First-principles data

According to DFT (r2SCAN), Y4BS3 (Cmmm) has an imaginary dielectric function ε2 (interband only) at 3 eV of 4.3 and an imaginary dielectric function ε2 (interband only) at 5 eV of 5.4.
At the DFT (r2SCAN) level, Ag5Au6Sb (Immm) shows an imaginary dielectric function ε2 (interband only) at 0.5 eV of 133, an imaginary dielectric function ε2 (interband only) at 0.75 eV of 74, an imaginary dielectric function ε2 (interband only) at 1 eV of 45, an imaginary dielectric function ε2 (interband only) at 1.25 eV of 30, an imaginary dielectric function ε2 (interband only) at 1.5 eV of 21 and an imaginary dielectric function ε2 (interband only) at 2 eV of 12.
According to DFT (r2SCAN), V5WSi2 (P-4m2) has an imaginary dielectric function ε2 (interband only) at 3 eV of 23 and an imaginary dielectric function ε2 (interband only) at 5 eV of 8.7.
At the DFT (r2SCAN) level, MgAg6Ga (P4/mmm) shows an imaginary dielectric function ε2 (interband only) at 0.5 eV of 93, an imaginary dielectric function ε2 (interband only) at 0.75 eV of 41, an imaginary dielectric function ε2 (interband only) at 1 eV of 25, an imaginary dielectric function ε2 (interband only) at 1.25 eV of 13, an imaginary dielectric function ε2 (interband only) at 1.5 eV of 10 and an imaginary dielectric function ε2 (interband only) at 2 eV of 7.3.
According to DFT (r2SCAN), YScInAl (F-43m) has an imaginary dielectric function ε2 (interband only) at 0.5 eV of 13, an imaginary dielectric function ε2 (interband only) at 0.75 eV of 16, an imaginary dielectric function ε2 (interband only) at 1 eV of 30, an imaginary dielectric function ε2 (interband only) at 1.25 eV of 40, an imaginary dielectric function ε2 (interband only) at 1.5 eV of 35 and an imaginary dielectric function ε2 (interband only) at 2 eV of 26.
At the DFT (r2SCAN) level, Zr3Cu4Zn4 (C2/m) shows an imaginary dielectric function ε2 (interband only) at 3 eV of 12 and an imaginary dielectric function ε2 (interband only) at 5 eV of 10.
According to DFT (r2SCAN), Ru2MnW (Fm-3m) has an imaginary dielectric function ε2 (interband only) at 3 eV of 36 and an imaginary dielectric function ε2 (interband only) at 5 eV of 14.
At the DFT (r2SCAN) level, NiDySb2 (P4/nmm) shows an imaginary dielectric function ε2 (interband only) at 3 eV of 11 and an imaginary dielectric function ε2 (interband only) at 5 eV of 8.8.